DFT results

## beta-PdCu
DFT-r2SCAN results
conventional cell volume (Z = 1): 26.47 Å³